DFT results

Calculations on C10H8AgClN2 (space group C2/c) with r2SCAN+rVV10 yield a zz component of the Ag electric-field-gradient tensor in its principal axis system of -12.2 ×10²¹ V/m², an Ag-site field-gradient asymmetry parameter of 0.07, a zz component of the N electric-field-gradient tensor in its principal axis system of -7.41 ×10²¹ V/m², a N-site field-gradient asymmetry parameter of 0.29, a N NQCC (absolute value) of 3.66 MHz and a highest nuclear quadrupole resonance frequency of nitrogen of 3.01 MHz.
With r2SCAN meta-GGA, we obtain for ZnFeV (space group P3m1) a zz component of the V electric-field-gradient tensor in its principal axis system of 0.32 ×10²¹ V/m², a V-site field-gradient asymmetry parameter of 0.00, a V NQCC (absolute value) of 0.402 MHz, a highest nuclear quadrupole resonance frequency of vanadium of 0.086 MHz, a zz component of the Fe electric-field-gradient tensor in its principal axis system of -0.97 ×10²¹ V/m² and a Fe-site field-gradient asymmetry parameter of 0.00.
With r2SCAN meta-GGA, we obtain for Ru3CrV2 (space group Cmmm) a zz component of the V electric-field-gradient tensor in its principal axis system of 0.66 ×10²¹ V/m², a V-site field-gradient asymmetry parameter of 0.55, a V NQCC (absolute value) of 0.828 MHz, a highest nuclear quadrupole resonance frequency of vanadium of 0.172 MHz, a zz component of the Cr electric-field-gradient tensor in its principal axis system of -0.59 ×10²¹ V/m² and a Cr-site field-gradient asymmetry parameter of 0.36.
Calculations on CoLaF7 (space group P2_1/c) with r2SCAN+U yield a zz component of the La electric-field-gradient tensor in its principal axis system of -11.1 ×10²¹ V/m², a La-site field-gradient asymmetry parameter of 0.80, a La NQCC (absolute value) of 55.2 MHz, a highest nuclear quadrupole resonance frequency of lanthanum of 11.0 MHz, a zz component of the Co electric-field-gradient tensor in its principal axis system of 13.7 ×10²¹ V/m² and a Co-site field-gradient asymmetry parameter of 0.34.
Calculations on Sn5Rh6B2 (space group P-62m) with r2SCAN meta-GGA yield a zz component of the Rh electric-field-gradient tensor in its principal axis system of -4.17 ×10²¹ V/m² and a Rh-site field-gradient asymmetry parameter of 0.59.
With r2SCAN+rVV10, we obtain for Ba3AsAt2 (space group C2/m) a zz component of the As electric-field-gradient tensor in its principal axis system of 1.05 ×10²¹ V/m², an As-site field-gradient asymmetry parameter of 0.10, an As NQCC (absolute value) of 7.86 MHz and a highest nuclear quadrupole resonance frequency of arsenic of 3.94 MHz.
Calculations on IrInCl6 (space group C2) with r2SCAN+rVV10 yield a zz component of the In electric-field-gradient tensor in its principal axis system of 4.05 ×10²¹ V/m², an In-site field-gradient asymmetry parameter of 0.20, an In NQCC (absolute value) of 75.5 MHz and a highest nuclear quadrupole resonance frequency of indium of 12.5 MHz.
Calculations on Fe2PaVO8 (space group I-4m2) with r2SCAN+U yield a zz component of the V electric-field-gradient tensor in its principal axis system of 11.3 ×10²¹ V/m², a V-site field-gradient asymmetry parameter of 0.00, a V NQCC (absolute value) of 14.3 MHz and a highest nuclear quadrupole resonance frequency of vanadium of 3.05 MHz.
Calculations on Ag4BaAs3 (space group P4/mmm) with r2SCAN meta-GGA yield a zz component of the Ba electric-field-gradient tensor in its principal axis system of 0.40 ×10²¹ V/m², a Ba-site field-gradient asymmetry parameter of 0.00, a Ba NQCC (absolute value) of 2.31 MHz, a highest nuclear quadrupole resonance frequency of barium of 1.16 MHz, a zz component of the Ag electric-field-gradient tensor in its principal axis system of 2.52 ×10²¹ V/m² and an Ag-site field-gradient asymmetry parameter of 0.53.
With r2SCAN+U+rVV10, we obtain for FePbTlBr5 (space group C2/c) a zz component of the Tl electric-field-gradient tensor in its principal axis system of 13.9 ×10²¹ V/m², a Tl-site field-gradient asymmetry parameter of 0.28, a zz component of the Pb electric-field-gradient tensor in its principal axis system of -18.5 ×10²¹ V/m², a Pb-site field-gradient asymmetry parameter of 0.09, a zz component of the Fe electric-field-gradient tensor in its principal axis system of 18.9 ×10²¹ V/m² and a Fe-site field-gradient asymmetry parameter of 0.34.
With r2SCAN meta-GGA, we obtain for Al3ZnIr4 (space group R-3m) a zz component of the Zn electric-field-gradient tensor in its principal axis system of 0.38 ×10²¹ V/m², a Zn-site field-gradient asymmetry parameter of 0.00, a Zn NQCC (absolute value) of 1.12 MHz and a highest nuclear quadrupole resonance frequency of zinc of 0.336 MHz.
With r2SCAN meta-GGA, we obtain for Zr2CP (space group P6_3/mmc) a zz component of the Zr electric-field-gradient tensor in its principal axis system of -2.03 ×10²¹ V/m², a Zr-site field-gradient asymmetry parameter of 0.00, a Zr NQCC (absolute value) of 8.66 MHz, a highest nuclear quadrupole resonance frequency of zirconium of 2.60 MHz, a zz component of the C electric-field-gradient tensor in its principal axis system of 0.25 ×10²¹ V/m² and a C-site field-gradient asymmetry parameter of 0.00.
Calculations on AlGa2La (space group Ama2) with r2SCAN meta-GGA yield a zz component of the La electric-field-gradient tensor in its principal axis system of -1.88 ×10²¹ V/m², a La-site field-gradient asymmetry parameter of 0.56, a La NQCC (absolute value) of 9.34 MHz, a highest nuclear quadrupole resonance frequency of lanthanum of 1.94 MHz, a zz component of the Al electric-field-gradient tensor in its principal axis system of -0.20 ×10²¹ V/m² and an Al-site field-gradient asymmetry parameter of 0.86.
With r2SCAN+rVV10, we obtain for SbNS2Cl8 (space group P2_1/c) a zz component of the Sb electric-field-gradient tensor in its principal axis system of -0.48 ×10²¹ V/m², a Sb-site field-gradient asymmetry parameter of 0.77, a Sb NQCC (absolute value) of 6.32 MHz, a highest nuclear quadrupole resonance frequency of antimony of 1.74 MHz, a zz component of the N electric-field-gradient tensor in its principal axis system of -8.06 ×10²¹ V/m² and a N-site field-gradient asymmetry parameter of 0.06.
With r2SCAN meta-GGA, we obtain for Ga4Sr2Ba (space group Immm) a zz component of the Ba electric-field-gradient tensor in its principal axis system of -4.24 ×10²¹ V/m², a Ba-site field-gradient asymmetry parameter of 0.60, a Ba NQCC (absolute value) of 24.2 MHz, a highest nuclear quadrupole resonance frequency of barium of 12.8 MHz, a zz component of the Sr electric-field-gradient tensor in its principal axis system of 1.16 ×10²¹ V/m² and a Sr-site field-gradient asymmetry parameter of 0.39.
With r2SCAN meta-GGA, we obtain for stannite copper cadmium tin selenide a zz component of the Sn electric-field-gradient tensor in its principal axis system of -1.11 ×10²¹ V/m², a Sn-site field-gradient asymmetry parameter of 0.00, a zz component of the Se electric-field-gradient tensor in its principal axis system of 23.8 ×10²¹ V/m² and a Se-site field-gradient asymmetry parameter of 0.30.
Calculations on CaZrRuO6 (space group P-31c) with r2SCAN meta-GGA yield a zz component of the O electric-field-gradient tensor in its principal axis system of 4.64 ×10²¹ V/m², an O-site field-gradient asymmetry parameter of 0.53, an O NQCC (absolute value) of 2.87 MHz and a highest nuclear quadrupole resonance frequency of oxygen of 0.821 MHz.
Calculations on La6Mg23Ru (space group Fm-3m) with r2SCAN meta-GGA yield a zz component of the La electric-field-gradient tensor in its principal axis system of 6.49 ×10²¹ V/m², a La-site field-gradient asymmetry parameter of 0.00, a La NQCC (absolute value) of 32.3 MHz, a highest nuclear quadrupole resonance frequency of lanthanum of 6.93 MHz and a zz component of the Ru electric-field-gradient tensor in its principal axis system of 0.00 ×10²¹ V/m².
Calculations on Ti3Am2K2O10 (space group Fmm2) with r2SCAN meta-GGA yield a zz component of the K electric-field-gradient tensor in its principal axis system of 1.26 ×10²¹ V/m², a K-site field-gradient asymmetry parameter of 0.08, a K NQCC (absolute value) of 1.84 MHz and a highest nuclear quadrupole resonance frequency of potassium of 0.921 MHz.
With r2SCAN meta-GGA, we obtain for SnLaGe2 (space group P4/mmm) a zz component of the Ge electric-field-gradient tensor in its principal axis system of 13.0 ×10²¹ V/m², a Ge-site field-gradient asymmetry parameter of 0.12, a Ge NQCC (absolute value) of 61.6 MHz and a highest nuclear quadrupole resonance frequency of germanium of 10.3 MHz.
With r2SCAN meta-GGA, we obtain for EuOHCl (space group P6_3mc) a zz component of the Eu electric-field-gradient tensor in its principal axis system of 15.1 ×10²¹ V/m², a Eu-site field-gradient asymmetry parameter of 0.00, a Eu NQCC (absolute value) of 330 MHz, a highest nuclear quadrupole resonance frequency of europium of 99.1 MHz, a zz component of the O electric-field-gradient tensor in its principal axis system of 12.2 ×10²¹ V/m² and an O-site field-gradient asymmetry parameter of 0.00.
With r2SCAN meta-GGA, we obtain for ZnLa4Si (space group F-43m) a zz component of the Zn electric-field-gradient tensor in its principal axis system of 2.86 ×10²¹ V/m², a Zn-site field-gradient asymmetry parameter of 0.00, a Zn NQCC (absolute value) of 8.43 MHz, a highest nuclear quadrupole resonance frequency of zinc of 2.53 MHz, a zz component of the Si electric-field-gradient tensor in its principal axis system of -1.78 ×10²¹ V/m² and a Si-site field-gradient asymmetry parameter of 0.00.
Calculations on V2IrKO8 (space group C2/m) with r2SCAN meta-GGA yield a zz component of the K electric-field-gradient tensor in its principal axis system of -1.72 ×10²¹ V/m², a K-site field-gradient asymmetry parameter of 0.39, a K NQCC (absolute value) of 2.50 MHz, a highest nuclear quadrupole resonance frequency of potassium of 1.28 MHz, a zz component of the V electric-field-gradient tensor in its principal axis system of 1.97 ×10²¹ V/m² and a V-site field-gradient asymmetry parameter of 0.71.
Calculations on SnP (tin monophosphide) (space group I4mm) with r2SCAN meta-GGA yield a zz component of the Sn electric-field-gradient tensor in its principal axis system of -2.90 ×10²¹ V/m², a Sn-site field-gradient asymmetry parameter of 0.00, a zz component of the P electric-field-gradient tensor in its principal axis system of -2.13 ×10²¹ V/m² and a P-site field-gradient asymmetry parameter of 0.00.
With r2SCAN meta-GGA, we obtain for HfNbMn (space group I4mm) a zz component of the Hf electric-field-gradient tensor in its principal axis system of -2.27 ×10²¹ V/m², a Hf-site field-gradient asymmetry parameter of 0.00, a Hf NQCC (absolute value) of 185 MHz, a highest nuclear quadrupole resonance frequency of hafnium of 39.7 MHz, a zz component of the Nb electric-field-gradient tensor in its principal axis system of 4.68 ×10²¹ V/m² and a Nb-site field-gradient asymmetry parameter of 0.00.